Simulation summary

- Ti4N5 (I4/m), W substituting for Ti, 1 in 16: MACE-MPA-0 (machine-learned potential) substitution energy 2.26 eV
- GaAl3BAs5 (R3m), -2.25% biaxial strain in (0001), no Poisson relaxation: HSE06 lowest optical phonon at the zone centre (negative if imaginary) 50.42 cm⁻¹
- amorphous As33Sb32Te35: r2SCAN+rVV10 (remark: a learned potential made the glass; this method failed its lab check; its conductivities tend to be low) Allen-Feldman thermal conductivity (100 K) 0.139 W/(m K), Allen-Feldman thermal conductivity (150 K) 0.145 W/(m K), Allen-Feldman thermal conductivity (200 K) 0.147 W/(m K), Allen-Feldman thermal conductivity (250 K) 0.148 W/(m K), Allen-Feldman thermal conductivity (400 K) 0.149 W/(m K), Allen-Feldman thermal conductivity (500 K) 0.149 W/(m K)
- C10H19N2O5P (P-1): r2SCAN+rVV10 volume 8.2 Å³ per atom
- CdAlSbSe (R3m): vdW-DF-cx volume 29.2 Å³ per atom
- La4Ga2O (I4/mmm): r2SCAN permittivity at 633 nm (ε1) 0.56, permittivity at 633 nm (ε2) 17
- Ta3V2Ru (P4/mmm): r2SCAN mean Bader charge (Ta) 0.22 e, mean Bader charge (V) 0.31 e, mean Bader charge (Ru) -1.29 e
- NbVMo2 (Fm-3m), neutral Mo-on-Nb antisite, 32-atom cell: HISS density of states within about 0.4 eV of the Fermi level 0.555 states/eV per atom
- CuMg2InS4 (I-42m), paired Cu-on-Mg and Mg-on-Cu antisites, charge: 0: r2SCAN energy to exchange two nearby atoms 0.27 eV
- Pb3ZrTi2O9 (Pmm2), Mn substitutional on Zr (Mn_{Zr}): HSE06 (remark: further charges may be stable) transition level above valence band (0/-1) 1.11 eV, transition level below conduction band (0/-1) 2.28 eV, transition level above valence band (-1/-2) 1.89 eV, transition level below conduction band (-1/-2) 1.50 eV
- PtCuAu (Cmcm): r2SCAN states at the Fermi level 0.42 per eV per atom
- TiCoCu (I4mm), ε_biax = +0.8% in the (001) plane: MACE-MPA-0 (machine-learned potential) energy relative to the unstrained cell 1.496 meV/atom, mean in-plane stress, positive in tension 2.304 GPa
- YZn3 on a 4H-SiC(000-1) substrate: r2SCAN interface energy 1.41 J/m²
- ScPd2Au6 (C2/m): r2SCAN quadrupole coupling size (Pd) 66.6 MHz, highest NQR line (Pd) 19.8 MHz
- NaAlS2 (I-4m2): rMGGAC mean electron mass 0.70 electron masses
- TiCoPtAl (F-43m): r2SCAN absorption of a small sphere in water (400 to 700 nm) 8.1 μm²/μm³, absorption of a small sphere in water (700 to 1350 nm) 2.9 μm²/μm³
- Cu2HgGeTeS3 (Cm): r2SCAN+SOC (remark: The undoped crystal's own electrons and holes change the coefficient by 10 μV/K or more up to 10¹⁸ per cm³ at 300 K, up to 10¹⁹ at 600 K and up to 10²⁰ at 900 K, and the second set's often at heavier doping and lower temperature too. Those values, of which some even have their sign reversed, hang on the gap, and on giving electrons and holes the same relaxation time. r2SCAN usually makes a gap too narrow. HSE06 gives these bands a gap of 0.80 eV) undoped Seebeck coefficient (300 K) -229 μV/K, undoped Seebeck coefficient (600 K) -132 μV/K, undoped Seebeck coefficient (900 K) -107 μV/K
- Ce2GeCl2 (P-3m1): HSE06 theoretical least direct gap 0.86 eV
- KZn(HPO4)(H2PO4)·H2O (P-1): r2SCAN mean electron mass 0.54 electron masses
- K4GeSe4 (P-43n), Br on Se's site, site 24i at 0.1 0.35 0.61: r2SCAN+rVV10 with HSE06 band edges zero phonon line (hole capture at charge 0) 1.62 eV, relaxation energy (hole capture at charge 0) 0.86 eV, mean phonon energy (hole capture at charge 0) 19 meV, lower bound on the Huang Rhys factor (hole capture at charge 0) 44.8, classical barrier to nonradiative capture (hole capture at charge 0) 0.17 eV, emission peak if radiative (hole capture at charge 0) 0.76 eV
- Cu3Zn4 (I-43m): r2SCAN density 7.98 g/cm³, energy above competing phases 122 meV/atom, cohesive energy 2.51 eV/atom, states at Fermi level 0.22 per eV per atom
- Sr4As2Te (I41/amd), neutral Te-on-As antisite, 28-atom cell, from the pure elements: PBEsol defect formation energy -0.33 eV
- RhPt (P4/mmm): r2SCAN states at the Fermi level 1.69 per eV per atom
- Lu2CBr2 (P-3m1): r2SCAN+rVV10 hole mass (in the ab plane) 1.1 m_e, hole mass (along c) 18 m_e